Crystal, Symmetry, Case, Method, Remark, Result
Cs3KCo2Br8, P-3m1, -, r2SCAN+U+rVV10, -, net magnetic moment μ 0.00 μB/atom
EuHfS3, Pnma, at 600 kelvin, r²SCAN, -, grain-interior phonon thermal conductivity parallel to a at 100 nm grain size 1.2 W/m-K; intragranular κ_lat along the b axis (grain size 100 nm) 1.0 W/m-K; intragranular κ_lat along the c axis (grain size 100 nm) 1.0 W/m-K
CsCeS2, P6_3/mmc, -, r2SCAN+rVV10, -, E_form -2.13 eV per atom
Ba3Fe2MoO9, P-3m1, -, r2SCAN+U, -, stiffness matrix element C11 265 GPa; stiffness matrix element C12 95.3 GPa; stiffness matrix element C13 74.1 GPa; stiffness matrix element C33 284 GPa; stiffness matrix element C44 62.4 GPa; stiffness matrix element C14 27.9 GPa
LiCaAlF6, P-31c, -, r2SCAN0, -, bulk modulus 77 GPa
C2H8Cl2CuN4 (001) surface, C2/c, "H (out of H3N) termination above half a plane of H, half a plane of C2H4, half a plane of H, CN, Cl, H2N (out of H3N) and HN", r2SCAN+rVV10, -, magnetic moment within the atomic spheres of the uppermost Cu atoms 0.55 μB
Li2SnO3, Cmc2_1, -, DSH, -, theoretical band gap 5.35 eV
Na2CdSiSeTe3, Cm, -, PBEsol, -, E_form -0.50 eV per atom
amorphous Zr0.54Hf0.38Ba0.08O1.92, -, -, r2SCAN+rVV10, a learned potential made the glass, mean Born effective charge of barium 2.87 e; mean Born effective charge of hafnium 4.98 e; mean Born effective charge of oxygen -2.53 e; mean Born effective charge of zirconium 5.06 e
PaTeI2, Cm, -, r2SCAN+rVV10, -, energy above the convex hull 100 meV atom⁻¹; cohesive energy 4.06 eV per atom; ρ 6.50 g/cm³; energy of formation including the spin-orbit interaction -0.992 eV per atom
ZnMn11O16, C222, -, PBEsol+DMFT at 600 K, -, share of the density of states projected onto magnetic ions at the poorer edge of that gap 61 %
4H-Ge, -, hole-type charge carriers, r2SCAN + spin-orbit coupling, "The undoped crystal's own electrons and holes change the coefficient by 10 μV/K or more up to 10¹⁸ per cm³ at 300 K, up to 10¹⁹ at 600 K and up to 10²⁰ at 900 K, and the second set's often at heavier doping and lower temperature too. Those values, of which some even have their sign reversed, hang on the gap, and on giving electrons and holes the same relaxation time. r2SCAN usually makes a gap too narrow", peak relaxation-time-normalized power factor at 300 K with S at least 100 μV K⁻¹ in absolute value 3.1 ×10¹⁰ W/(m K² s); peak relaxation-time-normalized power factor at 600 K with S at least 100 μV K⁻¹ in absolute value 12 ×10¹⁰ W/(m K² s)
TiPd7, P-6m2, -, EAM (force field), -, atomic volume 15.3 Å^3/atom
CsRbCa2Bi2, P4mm, at 600 kelvin, r2SCAN+rVV10, -, upper cut-off frequency enclosing 50% of the integrated spectral thermal conductivity κ(ω) 29 cm-1; upper cut-off frequency enclosing 90% of the integrated spectral thermal conductivity κ(ω) 171 cm-1
Nb4ZnSnC2, P-6m2, -, HSEsol, -, mean density of states in a window of roughly ±0.2 eV centred on EF 0.375 states/eV per atom
BaRh4S8, C2/m, -, r2SCAN shifted to the HSE06 gap, -, refractive index for 589 nm light polarised at an angle of 57° to the a-axis 4.53; refractive index n along [010] at λ = 589 nm 4.59; refractive index n for 589 nm light polarised at 18° to the c axis 4.72
angelellite (Fe4O3(AsO4)2), P-1, at 300 kelvin, r2SCAN+U, -, a-axis phonon thermal conductivity κph 6.8 W/m-K; lattice thermal conductivity along the b axis 7.0 W/m-K; lattice thermal conductivity κl in the c direction 5.3 W/m-K
amorphous O0.6Sc0.4, -, "substitutional Ti impurity at the Sc site, arithmetic mean over sites", HSE06, this method failed its lab check; a learned potential made the glass, effective electron–electron correlation energy U (charge state 0) 1.13 eV
C13H17N3O, P2_1, -, r2SCAN+rVV10, -, E_form -0.10 eV per atom
SiSeS, Ima2, hole-type charge carriers, HSE06 + spin-orbit coupling, -, maximum PF/τ at 300 K 12 ×10¹⁰ W/(m K² s); maximum PF/τ at 600 K 22 ×10¹⁰ W/(m K² s); maximum PF/τ at 900 K 29 ×10¹⁰ W/(m K² s)
Sr2MnAsO6, I4/m, -, r2SCAN+U, -, theoretical direct gap Eg^dir 1.30 eV
YScAsTe, R3m, -, r2SCAN+rVV10, -, As-site Vzz 0.69 ×10²¹ V/m²; EFG asymmetry parameter η at the As site 0.00; magnitude of the As quadrupole coupling constant 5.17 MHz; frequency of the uppermost As NQR line 2.59 MHz; Te-site Vzz 3.48 ×10²¹ V/m²; EFG asymmetry parameter η at the Te site 0.00
Y3Mg3IrCu2, P-62m, -, r²SCAN, -, unscreened intraband plasma energy 3.50 eV; lowest of the three principal unscreened plasma energies 2.82 eV; first (lowest) plasmon energy 11.55 eV; −Re(ε)/Im(ε) at a wavelength of 633 nm 0.60; solar absorptance at zero transmittance 37 %; fraction of daylight transmitted by a 10-nm-thick film 37 %
Y4Ti3GeO14, R-3m, "Ge-on-Ti antisite defect, in the growth environment that most promotes this defect", r2SCAN with HSE06 band edges, "further charges may be stable; Its formation energy is below zero at every Fermi level, so either the crystal takes up this defect in bulk, or a competing phase that would limit it isn't listed", ΔHf (EF = E_VBM + Eg/2) -0.13 eV